## SSeSnSr in Pmm2
r²SCAN+rVV10 results
occupied S 3p band centre relative to the VBM: -3.23 eV

## AuBaLaSeTe2 in Cmcm
r²SCAN+rVV10 results
occupied Se 4p band centre relative to the VBM: -2.86 eV

## FeRbSe3Zr in P2_1/m
r²SCAN+rVV10 results
occupied Se 4p band centre relative to the VBM: -3.31 eV

## PuRb2Se4Sn in P2/m
r²SCAN+rVV10 results
occupied Sn 5s band centre relative to the VBM: -5.38 eV
5p orbital population per Sn atom (occupied states): 1.7
4p orbital population per Se atom (occupied states): 4.7
occupied Se 4p band centre relative to the VBM: -2.27 eV

## AsCl6Cs3 in P2_1/c
r²SCAN+rVV10 results
occupied Cl 3p band centre relative to the VBM: -1.78 eV

## AcCuS2 in P2_1/c
r2SCAN results
occupied S 3p band centre relative to the VBM: -3.15 eV

## Pm2Se6Tl3Y in C2/m
r²SCAN+rVV10 results
occupied Se 4p band centre relative to the VBM: -2.59 eV

## Ag3US4 in P2/c
r2SCAN results
occupied S 3p band centre relative to the VBM: -3.49 eV

## K6GaAs3 in P21/m
r²SCAN+rVV10 results
occupied As 4s band centre relative to the VBM: -9.51 eV
4p orbital population per As atom (occupied states): 4.5
occupied As 4p band centre relative to the VBM: -1.13 eV

## MnAl2Te4 in Pnma
r²SCAN+rVV10 results
occupied Te 5p band centre relative to the VBM: -3.02 eV

## Br6K2NaU in P2_1/c
r²SCAN+U results
occupied Br 4p band centre relative to the VBM: -3.29 eV